First-principles data

When orthorhombic Cs₂AgNbSe₄ (#70) (evaluated at temperature T = 300 K) is calculated with r²SCAN+rVV10, the lattice thermal conductivity is 0.48 W/(m K), the isotopically pure lattice thermal conductivity is 0.48 W/(m K), the lattice thermal conductivity in 100 nm grains is 0.41 W/(m K), the lattice thermal diffusivity is 0.42 mm²/s, the isochoric heat capacity is 1.15 MJ/(m³ K) and the heat capacity weighted anharmonic linewidth percent of frequency is 4.8. We ran r²SCAN+rVV10 on Fd3̄m YIr₂ (100) grown on P3̄1m CaSb₂O₆ (101̄2) (remark: this method failed a lab check: work of separation) and found that its work of separation is 2.79 J/m². We ran r²SCAN+U+rVV10 on orthorhombic CoHPO₃·H₂O (#29) and found that its electrons per atom (filled shells, O 2p) is 5.1 and its band centre from the valence band top (filled shells, O 2p) is -3.95 eV. When rhombohedral CaGa₂SnO₆ (#146) is calculated with r2SCAN meta-GGA, the nearest neighbours (Ga–O) is 1.91 Å, the nearest neighbours (Sn–O) is 2.07 Å and the nearest neighbours (Ca–O) is 2.25 Å. We ran r²SCAN+rVV10 on WMoTe4 (Cmm2) and found that its energy above hull is 25 meV/atom, its cohesive energy is 4.25 eV/atom, its density is 8.31 g/cm³ and its formation energy with spin-orbit coupling is -0.167 eV/atom. When orthorhombic Ca₅YAu₆ (#71) is calculated with r2SCAN meta-GGA, the colour CIELAB (L*) is 72, the colour CIELAB (a*) is 23, the colour CIELAB (b*) is 4 and the colour CIELAB (C*) is 23. We ran r2SCAN meta-GGA on hexagonal Mg₃NiIn₃Ge₂ (#189) and found that its resistivity times mean free path along worst axis is 40.6 ×10⁻¹⁶ Ω m². We ran HSE06 hybrid DFT on rhombohedral Sr₂Hf₇O₁₆ (#148) and found that its static dielectric constant is 17.2. When tetragonal MnFe₃Al₄ (#123) is calculated with r2SCAN meta-GGA, the mean Bader charge (Mn) is -0.53 e, the mean Bader charge (Fe) is -0.90 e and the mean Bader charge (Al) is 0.80 e. We ran r2SCAN meta-GGA on Y3RuCu (Pmmn) and found that its nearest neighbours (Ru–Cu) is 2.56 Å and its nearest neighbours (Y–Ru) is 2.78 Å. We ran r2SCAN meta-GGA on orthorhombic Ba₂Pt₃ (#64) and found that its net magnetic moment is 0.00 μB/atom. We ran r²SCAN+U on orthorhombic Ba₂CrF₆ (#64) and found that its field gradient Vzz (Ba) is 4.79 ×10²¹ V/m², its field gradient's asymmetry (Ba) is 0.62, its quadrupole coupling size (Ba) is 27.3 MHz, its highest NQR line (Ba) is 14.5 MHz, its field gradient Vzz (Cr) is -2.34 ×10²¹ V/m² and its field gradient's asymmetry (Cr) is 0.38. When the beta-MoSi₂ (0001) surface (top layer MoSi₂, then MoSi₂) is calculated with r2SCAN meta-GGA, the work function is 4.12 eV. In the lab, MoSi2 (I4/mmm) shows a work function of 4.5 eV (approximate mid-value of reported values). We ran HSE12s on tetragonal double perovskite Sr₂ZnWO₆ and found that its theoretical band gap is 4.99 eV. We ran r2SCAN meta-GGA on orthorhombic BaY₂O₄ (#62) (evaluated at temperature T = 600 K) and found that its median free path (heat carriers) is 14 nm, its median speed (heat carriers) is 2.8 km/s and its median lifetime (heat carriers) is 4.5 ps. When spinel CdCr₂Se₄ is calculated with r²SCAN0, the elastic constant C33 is 104 GPa, the elastic constant C44 is 41.7 GPa and the elastic constant C66 is 41.7 GPa.